compound, symmetry, functional, remark, result
orthorhombic perovskite OsNaO3, -, LDA, -, unit cell volume (Z = 4) 207.4 Å³
trigonal TiLi2N2, "P-3m1, No. 164", HSE06, -, cell volume (5 atoms) 43.20 Å³
monoclinic MgSr2Ge2O7, "C2/c, No. 15", r2SCAN, -, unit cell volume 629.8 Å³; number of atoms in the cell 48
Ti2Cr2C3, C2/m, r2SCAN, -, volume of the conventional unit cell 146.3 Å³; number of atoms in the cell 14
4H-SiC, P63mc, r2SCAN, -, volume of the unit cell 82.52 Å³; number of formula units Z 4
cubic WFeCa2O6, "Fm-3m, No. 225", PET-OMat-S (machine-learned potential), -, unit cell volume 489.4 Å³; number of atoms in the cell 40
Y2GaIn2As, Amm2, PBE, -, conventional cell volume 283.0 Å³; number of atoms in the cell 12
monoclinic GeGa2S4, "C2/m, No. 12", PBEsol, -, cell volume (14 atoms) 269.2 Å³; volume per atom 19.23 Å³
orthorhombic AlTlO2, "Ima2, No. 46", HSE06, -, cell volume (Z = 4) 241.3 Å³
Pb4Bi2O, I4/mmm, MACE-MPA-0 (machine-learned potential), -, unit cell volume 419.9 Å³; number of formula units Z 2
orthorhombic AuAgLaSi2, "F222, No. 22", r2SCAN, -, cell volume 392.1 Å³; number of atoms in the cell 20
orthorhombic Sn2CN4, "Aea2, No. 41", r2SCAN, -, unit cell volume 532.5 Å³; number of formula units Z 4
Mg4Ir3RhPt4Zn4, P-43m, r2SCAN, -, cell volume V 228.6 Å³; number of formula units Z 1
tetragonal Ni2CaO4, "I4_1/a, No. 88", PBEsol, -, unit cell volume (Z = 4) 297.2 Å³
Na, Im-3m, SCAN, -, cell volume (2 atoms) 73.94 Å³
tetradymite-type Bi2Te2Se, "R-3m, No. 166", MACE-MPA-0+D3(BJ) (machine-learned potential), -, volume of the conventional unit cell (hexagonal axes) 481.1 Å³; number of formula units Z 3; volume per atom 32.07 Å³
WZ InP, -, LDA, -, unit cell volume 99.55 Å³; number of formula units Z 2
GdCu3Al2, Cmmm, r2SCAN, -, volume of the unit cell (12 atoms) 190.1 Å³
hexagonal SrP, "P-62m, No. 189", HSE06+D3, -, unit-cell volume 322.4 Å³; number of formula units Z 6
monoclinic Ga2AuPt3Mg4, "C2, No. 5", PET-OMAD-S (machine-learned potential), -, unit cell volume 351.1 Å³; number of atoms in the cell 20
orthorhombic Na5RbAs2, "Immm, No. 71", BEEF-vdW, -, unit cell volume 529.5 Å³; number of atoms in the cell 16
TiAg3, P63/mmc, HSE06, doubtful, conventional cell volume (Z = 2) 141.9 Å³; volume per atom 17.74 Å³
orthorhombic CoLuC2, "Amm2, No. 38", LAK, -, conventional cell volume 93.12 Å³; number of atoms in the cell 8
tetragonal Cd2HgZr, "P4/mmm, No. 123", r2SCAN, -, conventional cell volume 84.36 Å³; number of atoms in the cell 4; volume per atom 21.09 Å³